First-principles data

Formula; Symmetry; Functional; Remark; Result
Pd2In3; P-3m1; r²SCAN; -; "unit cell volume 99.85 Å³; number of atoms in the cell 5"
Ca₈BiPTe₄Br₂; C222; HSE06; -; "unit cell volume 992.4 Å³; number of formula units Z 2; volume per atom 31.01 Å³"
In₂Hf₂(Se₂)(P₂Se₆)Se₄; C2/m; r2SCAN+rVV10; -; unit cell volume (72 atoms) 1870 Å³
MgZnO₂; I4₁/amd; rigid-ion Morse (force field); -; "unit cell volume 148.6 Å³; number of atoms in the cell 16"
Ni2CuGa; P4/mmm; OFR2; -; "unit cell volume 44.81 Å³; number of atoms in the cell 4"
ZrFeNiAl; F4̄3m; r²SCAN; -; "unit cell volume 227.5 Å³; number of formula units Z 4"
TiZrSnSiO₈; P1̄; optB88-vdW; -; unit cell volume (12 atoms) 133.2 Å³
Zn₅MnPt₆; Immm; r²SCAN; not the ground state; unit cell volume (24 atoms) 342.5 Å³
YCuBC; P4/nmm; optB88-vdW; -; "unit cell volume 101.6 Å³; number of atoms in the cell 8"
MgMo₄Rh₅; P4/mmm; r²SCAN; -; unit cell volume (Z = 1) 145.5 Å³
CuAu5Al4; Immm; r²SCAN; -; "unit cell volume 333.8 Å³; number of atoms in the cell 20"
HfRu₄Zn₂Ge; P4/mmm; PET-OMat-S (machine-learned potential); -; unit cell volume (Z = 1) 116.7 Å³